DFT results

Task: estimate the VASP (LAK) result for the cation-first junction between Mg₂ZnCdSe₄ and underlying GaInAs₂ held at +0.9% strain (remark: positive if it keeps its carrier in the second material).
Answer: VBO 1.66 eV

Q: What does VASP (PBE) give for the cation-first junction between CdSe and underlying GaIn₃As₄ held at +0% strain (remark: positive if it keeps its carrier in the second material)?
A: The VBO is 0.886 eV and the offset between the conduction band minima is -0.144 eV.

Q: What does VASP (PBE) give for the cation-first junction between InAs and underlying GaInPAs held at +1.5% strain (remark: positive if it keeps its carrier in the second material)?
A: The VBO is -0.239 eV and the offset between the conduction band minima is -0.372 eV.

Task: estimate the DFT code (r2SCAN) result for the cation-first junction between Al₄PAs₃ and underlying SiGe₃ held at +0% strain (remark: positive if it keeps its carrier in the second material).
Answer: VBO 1.23 eV and offset between the conduction band minima -0.104 eV